Compound	Space group	System	Theory	Remark	Result	experiment
ZnSe	P3m1	-	GGA-PBEsol	doubtful	static dielectric constant 10.2	ZnSe (F-43m): static permittivity 8.7
hexagonal Y4MnOS6	#186	-	r2SCAN meta-GGA	without LO-TO splitting	highest zone-center phonon 433 cm⁻¹	-
hexagonal ScHfAl	#194	-	r2SCAN meta-GGA	-	interband ε2 (0.5 eV) 73; interband ε2 (0.75 eV) 34; interband ε2 (1 eV) 23; interband ε2 (1.25 eV) 27; interband ε2 (1.5 eV) 27; interband ε2 (2 eV) 14	-
tetragonal AcOBr(001) covered by cubic RbCl(100)	-	-	r²SCAN+rVV10 with HSE06 band edges	-	valence offset (film less substrate) 0.345 eV; conduction offset (film less substrate) 1.45 eV	-
tetragonal La4Si2O7S3	#141	-	r2SCAN meta-GGA	-	field gradient Vzz (Si) -2.58 ×10²¹ V/m²; field gradient's asymmetry (Si) 0.90	-
Pb3Bi2S6	Cmcm	-	revTPSS	-	formation energy -0.47 eV per atom	-
triclinic In2O(AsO4)	#2	conduction-band electrons	HSE06 + SOC	-	Seebeck coefficient at 600 K (doping 1e+18 per cm³) -573 μV/K; Seebeck coefficient at 600 K (doping 1e+19 per cm³) -375 μV/K; Seebeck coefficient at 600 K (doping 1e+20 per cm³) -186 μV/K; Seebeck coefficient at 600 K (doping 1e+21 per cm³) -51 μV/K	-
Rb3AuBr6	Immm	-	r²SCAN+rVV10	-	electron effective mass 1.50 electron masses	-